First-principles data

Calculations on ordered Cd0.75Zn0.25Se0.75Te0.25 (Pm, No. 6) with optPBE-vdW yield a cell volume of 240.5 Å³ and a number of atoms in the cell of 8.
With PET-MAD-S 1.6 (machine-learned potential), we obtain for ordered AlAs0.5Sb0.5 (P3m1, No. 156) a conventional cell volume of 104.8 Å³ and a number of atoms in the cell of 4.
Calculations on La6Bi2SbSe3 (C2/m, No. 12) with r2SCAN+rVV10 yield a volume of the unit cell of 764.9 Å³ and a number of formula units Z of 2.
Calculations on Hf2ZrN2 (R3m, No. 160) with PBEsol yield a cell volume V (hexagonal axes, 15 atoms) of 207.7 Å³.
Calculations on C24H15F6O8SbS8 (P-1) with rVV10 yield a unit cell volume of 717.7 Å³ and a number of atoms in the cell of 62.
Calculations on NiAs-type BeTe (P63/mmc) with PET-OMAD-S (machine-learned potential) yield a unit cell volume of 74.92 Å³ and a number of formula units Z of 2.
With r2SCAN+rVV10, we obtain for FePt2Ni (C2/m, No. 12) a volume of the conventional unit cell of 107.0 Å³ and a number of formula units Z of 2.
Calculations on SrMg2Ag (Cmcm, No. 63) with PET-OMAD-S (machine-learned potential) yield a conventional cell volume (16 atoms) of 417.4 Å³.
Calculations on ScGa3 (Pmmn) with r2SCAN yield a unit-cell volume of 138.7 Å³ and a number of atoms in the cell of 8.
With r2SCAN, we obtain for Ra4Nb4O11 (P4/mmm) a cell volume (Z = 1) of 286.1 Å³.
Calculations on SrTl3 (P63/mmc) with r2SCAN yield a cell volume (Z = 2) of 242.3 Å³.
With r2SCAN, we obtain for Li2Ga2SSe3 (C2, No. 5) a unit cell volume of 359.2 Å³ and a number of formula units Z of 2.
Calculations on Cd2SnSSe2 (P3m1, No. 156) with r2SCAN yield a unit cell volume (Z = 1) of 181.3 Å³.
With HSE06+D3, we obtain for AlGaO2Cl2 (Pmm2, No. 25) a unit cell volume of 94.16 Å³, a number of formula units Z of 1 and a volume per atom of 15.69 Å³.
Calculations on Ra2MgF6 (I4/mmm, No. 139) with r2SCAN yield a volume of the conventional unit cell (18 atoms) of 283.7 Å³.
With r2SCAN+SOC, we obtain for WCu3 (P63/mmc, No. 194) a unit cell volume (8 atoms) of 100.7 Å³.
Calculations on NaAg3O4 (Pmmm, No. 47) with r2SCAN yield a unit cell volume (8 atoms) of 106.3 Å³ and a volume per atom of 13.29 Å³.
With HSE06, we obtain for LaGdF6 (P-6m2, No. 187) a unit cell volume of 104.2 Å³ and a number of atoms in the cell of 8.
With HSE06, we obtain for Cs2PdH6 (Fm-3m) a unit-cell volume of 739.2 Å³ and a number of atoms in the cell of 36.
With PBE, we obtain for NiAs-type TiSb (P63/mmc) a unit cell volume of 89.53 Å³ and a number of formula units Z of 2.
With vdW-DF-cx, we obtain for graphite (C) (P63/mmc) a unit cell volume of 34.02 Å³ and a number of atoms in the cell of 4.
Calculations on AlSiP4 (P21/c, No. 14) with r2SCAN yield a cell volume V of 198.4 Å³, a number of formula units Z of 2 and a volume per atom of 16.53 Å³.
Calculations on Tl2HfI2Cl4 (C2/m, No. 12) with r2SCAN+rVV10 yield a unit cell volume of 565.6 Å³, a number of atoms in the cell of 18 and a volume per atom of 31.42 Å³.
Calculations on Co4NiAu (P4/mmm, No. 123) with HSE06 yield a unit-cell volume (Z = 1) of 76.71 Å³.